trigonal La₂BiFe₃O₉ (P3c1) was studied in a switching path (energies and Berry phases in r2SCAN+U), where its theoretical polarization switching field equals 4.0 MV/cm.